| Compound | Symmetry | Functional | Result | observed |
|---|---|---|---|---|
| FeNi3 | Pmmm | r2SCAN meta-GGA | μ_0M_s 1.35 T; spin polarisation at the Fermi level -63 % | FeNi3 (Cu3Au type, Pm-3m): saturation magnetisation = 1.257 T (ordered, approximate) |
| AlFeMnNb | F-43m | r2SCAN meta-GGA | μ_0M_s 1.00 T; spin polarisation at the Fermi level 39 % | - |
| CuO14P4Sc2 | P21/c | r2SCAN meta-GGA | μ_0M_s 0.040 T | - |
| AlMn8Zr3 | Cm | r2SCAN meta-GGA | μ_0M_s 0.007 T; spin polarisation at the Fermi level -4 % | - |
| Ga5Sr5Zn2 | C2/m | r2SCAN meta-GGA | μ_0M_s 0.044 T; spin polarisation at the Fermi level -7 % | - |
| CeCuF8Na2 | P-1 | r2SCAN+U | μ_0M_s 0.073 T | - |
| Ru4Ta3Ti | Pmmm | r2SCAN meta-GGA | μ_0M_s 0.11 T; spin polarisation at the Fermi level 38 % | - |
| C14H22CoN4O12 | P-1 | r2SCAN+rVV10 | μ_0M_s 0.075 T | - |
| CrI6U | C2/m | r2SCAN+U+rVV10 | μ_0M_s 0.22 T | - |
| Fe7O12Zn2 | I41/amd | r2SCAN+U | μ_0M_s 1.33 T | - |
| bonattite (CuSO4·3H2O) | - | r2SCAN+rVV10 | μ_0M_s 0.090 T | - |
| Ag4F10Pa | I4/m | r2SCAN meta-GGA | μ_0M_s 0.053 T; spin polarisation at the Fermi level -100 % | - |
| F6NiPa | Fm-3m | r2SCAN+U | μ_0M_s 0.24 T | - |
| Ce3K3MgSe8 | R-3m | r2SCAN+rVV10 | μ_0M_s 0.025 T; spin polarisation at the Fermi level 100 % | - |
| Na3O4Tc | P2/c | r2SCAN meta-GGA | μ_0M_s 0.25 T | - |
| FeNiPt | Cm | r2SCAN meta-GGA | μ_0M_s 1.30 T; spin polarisation at the Fermi level -59 % | - |